tetragonal BeCd4Te5 (space group I-4)
functional: r2SCAN+rVV10 and r2SCAN
largest thickness-shear coupling k²: 0.3 %
largest effective transverse piezoelectric coefficient of a clamped film: 0.09 C/m²
highest piezoelectric harvester figure of merit: 0.1 GPa

monoclinic Al2Te3 (space group Cc)
functional: r2SCAN+rVV10 and r2SCAN
largest thickness-shear coupling k²: 0.5 %
largest effective transverse piezoelectric coefficient of a clamped film: 0.11 C/m²
highest piezoelectric harvester figure of merit: 0.16 GPa

orthorhombic MnZn4Se4S (space group Imm2)
functional: r2SCAN and PBEsol+U
largest thickness-shear coupling k²: 0.2 %
largest effective transverse piezoelectric coefficient of a clamped film: 0.07 C/m²
highest piezoelectric harvester figure of merit: 0.06 GPa